TlScTe2 (No. 166)
functional: DFT (r2SCAN)
unit cell volume (hexagonal axes, Z = 3): 382.3 Å³
volume per atom: 31.86 Å³

CaLaCo4As4 (No. 123)
functional: DFT (r2SCAN)
unit cell volume (Z = 1): 167.9 Å³
volume per atom: 16.79 Å³

In3AlAs3P (P4/mmm)
functional: DFT (r2SCAN)
unit cell volume: 170.8 Å³
number of formula units Z: 1

cobalt arsenide (No. 194)
functional: r2SCAN+rVV10
unit cell volume (Z = 2): 53.56 Å³

Cu2CdSiTeS3 (No. 31)
functional: DFT (r2SCAN)
unit cell volume: 337.0 Å³
number of formula units Z: 2

Au3InGaSb (No. 11)
functional: DFT (r2SCAN)
unit cell volume (Z = 2): 247.6 Å³

Zr2SnO5 (No. 63)
functional: r2SCAN+rVV10
unit cell volume: 489.6 Å³
number of formula units Z: 4

Nb2AlW12 (I4/m)
functional: r2SCAN+SOC
unit cell volume (30 atoms): 482.1 Å³

C5SiN8 (No. 82)
functional: PET-OMat-S (machine-learned potential)
unit cell volume: 181.3 Å³
number of atoms in the cell: 28
volume per atom: 6.474 Å³

Ge3Bi6SbAs2 (C2/m)
functional: PET-MAD-S 1.6 (machine-learned potential)
unit cell volume (Z = 2): 667.1 Å³
volume per atom: 27.80 Å³

RbKO (No. 166)
functional: DFT (r2SCAN)
unit cell volume (hexagonal axes, Z = 6): 425.2 Å³

scheelite-type sodium perrhenate
functional: DFT (r2SCAN)
unit cell volume (Z = 4): 330.7 Å³
volume per atom: 13.78 Å³

Ba8Nb7O24 (No. 156)
functional: DFT (r2SCAN)
unit cell volume (Z = 1): 564.7 Å³

SrCaS2 (No. 166)
functional: r2SCAN+rVV10
unit cell volume (hexagonal axes): 299.9 Å³
number of formula units Z: 3

TaTiGe2Si2 (No. 38)
functional: DFT (LDA)
unit cell volume: 177.9 Å³
number of formula units Z: 2
volume per atom: 14.82 Å³

LuAlC (No. 164)
functional: DFT (r2SCAN)
unit cell volume (Z = 2): 100.1 Å³
volume per atom: 16.68 Å³